[r²SCAN+rVV10] orthorhombic HgCd2Te3 (Cmc21, orthorhombic): average phonon frequency of the Hg atoms = 58 cm-1, average phonon frequency of the Cd atoms = 94 cm-1, average phonon frequency of the Te atoms = 108 cm-1
[r²SCAN] tetragonal YNi2Ge2 (I4/mmm, tetragonal): average phonon frequency of the Y atoms = 131 cm-1, average phonon frequency of the Ni atoms = 172 cm-1, average phonon frequency of the Ge atoms = 185 cm-1
[r²SCAN] tetragonal LaRuGe (P4/nmm, tetragonal): average phonon frequency of the La atoms = 97 cm-1, average phonon frequency of the Ru atoms = 160 cm-1, average phonon frequency of the Ge atoms = 177 cm-1
[r²SCAN+rVV10] orthorhombic C2H8B2F6LiNO (Cmcm, orthorhombic): average phonon frequency of the Li atoms = 364 cm-1, average phonon frequency of the B atoms = 902 cm-1, average phonon frequency of the C atoms = 762 cm-1, average phonon frequency of the O atoms = 410 cm-1, average phonon frequency of the N atoms = 834 cm-1, average phonon frequency of the H atoms = 1683 cm-1
[r²SCAN] monoclinic lead titanium oxide (P21/m, monoclinic): average phonon frequency of the Pb atoms = 78 cm-1, average phonon frequency of the Ti atoms = 350 cm-1, average phonon frequency of the O atoms = 392 cm-1
[r²SCAN+U] rhombohedral FeCrF6 (R-3, rhombohedral): average phonon frequency of the Fe atoms = 278 cm-1, average phonon frequency of the Cr atoms = 339 cm-1, average phonon frequency of the F atoms = 318 cm-1
[r²SCAN+rVV10] orthorhombic Ba3BiO3Cl3 (Pnma, orthorhombic): average phonon frequency of the Ba atoms = 98 cm-1, average phonon frequency of the Bi atoms = 111 cm-1, average phonon frequency of the O atoms = 361 cm-1, average phonon frequency of the Cl atoms = 133 cm-1
[r²SCAN+rVV10] trigonal GeAsTe3 (P-31m, trigonal): average phonon frequency of the Ge atoms = 186 cm-1, average phonon frequency of the As atoms = 106 cm-1, average phonon frequency of the Te atoms = 92 cm-1
[r²SCAN] monoclinic Ca2GaIrO6 (P21/c, monoclinic): average phonon frequency of the Ca atoms = 214 cm-1, average phonon frequency of the Ga atoms = 216 cm-1, average phonon frequency of the Ir atoms = 200 cm-1, average phonon frequency of the O atoms = 418 cm-1
[r²SCAN] Y3IrO6 (R-3): average phonon frequency of the Y atoms = 193 cm-1, average phonon frequency of the Ir atoms = 174 cm-1, average phonon frequency of the O atoms = 425 cm-1
[r²SCAN] trigonal rubidium hexafluoroplatinate(IV) (P-3m1, trigonal): average phonon frequency of the Rb atoms = 82 cm-1, average phonon frequency of the Pt atoms = 187 cm-1, average phonon frequency of the F atoms = 306 cm-1
[r²SCAN+U] cubic Mn2Pt2O7 (Fd-3m, cubic): mean phonon frequency = 372 cm-1, Debye characteristic temperature from the first moment of the phonon spectrum = 714 K, max. phononic bandgap width = 100 cm-1, zero-point vibrational energy = 69.2 meV atom⁻¹, gravimetric heat capacity at constant volume (298 K) = 0.337 J/g·K
[r²SCAN+rVV10] rhombohedral Sc2GeBr2 (R-3m, rhombohedral): mean phonon frequency = 160 cm-1, Debye characteristic temperature from the first moment of the phonon spectrum = 306 K, max. phononic bandgap width = 0 cm-1, zero-point vibrational energy = 29.7 meV atom⁻¹, gravimetric heat capacity at constant volume (298 K) = 0.366 J/g·K
[r²SCAN] cubic Mn2CoAl (F-43m, cubic): mean phonon frequency = 238 cm-1, Debye characteristic temperature from the first moment of the phonon spectrum = 457 K, max. phononic bandgap width = 36 cm-1, zero-point vibrational energy = 44.3 meV atom⁻¹, gravimetric heat capacity at constant volume (298 K) = 0.453 J/g·K
[r²SCAN] trigonal barium zinc oxide (P3121, trigonal): average phonon frequency of the Ba atoms = 101 cm-1, average phonon frequency of the Zn atoms = 191 cm-1, average phonon frequency of the O atoms = 345 cm-1
[r²SCAN] monoclinic La13Gd3O24 (C2, monoclinic): average phonon frequency of the La atoms = 141 cm-1, average phonon frequency of the Gd atoms = 136 cm-1, average phonon frequency of the O atoms = 338 cm-1
[r²SCAN+rVV10] TiMoTe3F (P3m1): average phonon frequency of the Ti atoms = 200 cm-1, average phonon frequency of the Mo atoms = 211 cm-1, average phonon frequency of the Te atoms = 132 cm-1, average phonon frequency of the F atoms = 183 cm-1
[r²SCAN] hexagonal Ca3La3(BO3)5 (P63mc, hexagonal): average phonon frequency of the Ca atoms = 244 cm-1, average phonon frequency of the La atoms = 132 cm-1, average phonon frequency of the B atoms = 892 cm-1, average phonon frequency of the O atoms = 469 cm-1
[r²SCAN+rVV10] monoclinic CrSbSe4 (C2/m, monoclinic): average phonon frequency of the Cr atoms = 221 cm-1, average phonon frequency of the Sb atoms = 136 cm-1, average phonon frequency of the Se atoms = 144 cm-1
[r²SCAN] SrZr4(AsO4)6 (R-3): average phonon frequency of the Sr atoms = 100 cm-1, average phonon frequency of the Zr atoms = 229 cm-1, average phonon frequency of the As atoms = 341 cm-1, average phonon frequency of the O atoms = 452 cm-1
[r²SCAN+U+rVV10] hexagonal cesium manganese triiodide (P63/mmc, hexagonal): average phonon frequency of the Cs atoms = 40 cm-1, average phonon frequency of the Mn atoms = 125 cm-1, average phonon frequency of the I atoms = 70 cm-1
[r²SCAN+rVV10] tetragonal Cs3Mg2Cl7 (I4/mmm, tetragonal): average phonon frequency of the Cs atoms = 63 cm-1, average phonon frequency of the Mg atoms = 225 cm-1, average phonon frequency of the Cl atoms = 149 cm-1
[r²SCAN] cubic ordered Cd0.25Zn0.75S (P-43m, cubic): average phonon frequency of the Cd atoms = 107 cm-1, average phonon frequency of the Zn atoms = 145 cm-1, average phonon frequency of the S atoms = 268 cm-1
[r²SCAN] monoclinic K2Cu2ThS4 (C2/m, monoclinic): average phonon frequency of the K atoms = 113 cm-1, average phonon frequency of the Cu atoms = 103 cm-1, average phonon frequency of the Th atoms = 103 cm-1, average phonon frequency of the S atoms = 224 cm-1
[r²SCAN+rVV10] tetragonal CsCd4As3 (P4/mmm, tetragonal): average phonon frequency of the Cs atoms = 51 cm-1, average phonon frequency of the Cd atoms = 90 cm-1, average phonon frequency of the As atoms = 135 cm-1
[r²SCAN] epsilon-dititanium nitride (P42/mnm, tetragonal): average phonon frequency of the Ti atoms = 269 cm-1, average phonon frequency of the N atoms = 543 cm-1
[r²SCAN+rVV10] tetragonal CuAuIn2Te4 (I-42m, tetragonal): average phonon frequency of the Cu atoms = 126 cm-1, average phonon frequency of the Au atoms = 52 cm-1, average phonon frequency of the In atoms = 113 cm-1, average phonon frequency of the Te atoms = 115 cm-1
[r²SCAN] triclinic SrCu(SO4)2 (P-1, triclinic): average phonon frequency of the Sr atoms = 101 cm-1, average phonon frequency of the Cu atoms = 188 cm-1, average phonon frequency of the S atoms = 681 cm-1, average phonon frequency of the O atoms = 511 cm-1
[r²SCAN] orthorhombic Ti3Se (Cmcm, orthorhombic): average phonon frequency of the Ti atoms = 218 cm-1, average phonon frequency of the Se atoms = 195 cm-1
[r²SCAN+U] orthorhombic cobalt(II) orthoborate (P21212, orthorhombic): average phonon frequency of the Co atoms = 201 cm-1, average phonon frequency of the B atoms = 880 cm-1, average phonon frequency of the O atoms = 503 cm-1
[r²SCAN+rVV10] rhombohedral TiSb3S8 (R-3m, rhombohedral): average phonon frequency of the Ti atoms = 198 cm-1, average phonon frequency of the Sb atoms = 125 cm-1, average phonon frequency of the S atoms = 220 cm-1
[r²SCAN+U] monoclinic SrFe(PO4)F2 (P21/c, monoclinic): average phonon frequency of the Sr atoms = 112 cm-1, average phonon frequency of the Fe atoms = 269 cm-1, average phonon frequency of the P atoms = 638 cm-1, average phonon frequency of the O atoms = 501 cm-1, average phonon frequency of the F atoms = 299 cm-1